Computed values

According to r2SCAN meta-GGA, AlGaO4Zn in Imma has a net magnetic moment of 0.00 μB/formula unit.
At the r2SCAN meta-GGA level, Ru2WO6 in P321 shows a total spin moment of 2.00 μB/formula unit.
At the r2SCAN+U level, Br6K2PuTl in P21/c shows a magnetic moment of 5.0 μB per formula unit.
According to MS-PBEl, Ag3F7Mn in Cm (remark: other calculations of this phase find no net moment) has a net magnetic moment of 3.00 μB/formula unit.
At the DFT (PBE) level, CrSe in P63/mmc (remark: not the ground state) shows a magnetic moment of 3.56 μB/formula unit.
According to r2SCAN meta-GGA, AgF4O2Tl3 in Pmc21 has a total moment μ_tot of 0.00 μB per formula unit.
At the DFT (PBEsol) level, V4GaS8 in F-43m shows a magnetic moment of 4.29 μB/formula unit.
At the r2SCAN meta-GGA level, AuMgZn2 in F-43m shows a magnetic moment of 0.00 μB per formula unit.
At the r2SCAN+rVV10 level, IrNiPtZr in Pmmm (remark: another spin order may be lower) shows a total spin moment of 0.62 μB per formula unit.
At the r2SCAN+U level, Br8Li2NpSn in P-1 shows a magnetic moment of 3.0 μB per formula unit.
At the r2SCAN meta-GGA level, AlCu4Si in P3m1 shows a magnetic moment per formula unit of 0.00 μB.
According to r2SCAN meta-GGA, H2Ni2Th in P6/mmm has a magnetic moment per formula unit of 0.00 μB.
At the OFR2 level, FeHgNNi2 in P4/mmm (remark: another spin order may be lower) shows a net moment of 2.55 μB/formula unit.
At the DFT (PBE) level, CdCsLaTe3 in Cmcm shows a total magnetic moment of 0.00 μB per formula unit.
At the r2SCAN meta-GGA level, Cu4NaS4 in P2/c shows a magnetic moment per formula unit of 0.00 μB.
According to HSE06 hybrid DFT, AgCd2GaS4 in Cm has a magnetic moment of 0.00 μB/formula unit.
According to r2SCAN meta-GGA, YMoO4 in C2/c (remark: other calculations of this phase find no net moment) has a total magnetic moment of 1.00 μB/formula unit.
According to r2SCAN meta-GGA, Al2Si2Zn in C2/m has a magnetic moment of 0.00 μB/formula unit.
According to r2SCAN meta-GGA, CdRu3W3 in Cm (remark: the magnetic order is undecided) has a total magnetic moment of 0.08 μB/formula unit.
According to HSE06 hybrid DFT, BaHf2O6Ra in Fm-3m has a magnetic moment of 0.00 μB/formula unit.
According to r2SCAN meta-GGA, CrLi2Se2 in P-4m2 (remark: another spin order may be lower) has a magnetic moment of 4.0 μB/formula unit.
At the r2SCAN+rVV10 level, I12NaRuSc6 in R3 (remark: the magnetic order is undecided) shows a magnetic moment per formula unit of 0.00 μB.
At the r2SCAN meta-GGA level, MgSc6Se14Si2 in P3 shows a total magnetic moment of 0.00 μB per formula unit.
At the HSEsol level, cubic BaSnO3 in Pm-3m shows a net moment of 0.00 μB/formula unit.
At the r2SCAN meta-GGA level, Ca2Pd2Si in Fdd2 shows a total moment μ_tot of 0.00 μB per formula unit.
According to HSEsol, Co3CuPt3 in Cm (remark: doubtful: the run may have ended in a false, metastable or unconverged electronic or spin state; another spin order may be lower) has a net magnetic moment per f.u. of 7.02 μ_B.
At the DFT (PBE) level, NiAs-type NiSb shows a magnetic moment per formula unit of 0.00 μB.
At the r2SCAN meta-GGA level, Zr8C2N in C2/m shows a magnetic moment of 0.00 μB/formula unit.
At the r2SCAN meta-GGA level, P2RbSn2 in R-3m shows a magnetic moment of 0.00 μB per formula unit.
According to HSEsol, AlBa2O6Ta in Fm-3m has a magnetic moment of 0.00 μB per formula unit.
According to DFT (PBE), FeGe2Ru3Zn2 in I4mm (remark: another spin order may be lower) has a net magnetic moment of 2.43 μB/formula unit.
At the r2SCAN meta-GGA level, Cu2PdPtO4 in Pnnm shows a net magnetic moment of 0.00 μB/formula unit.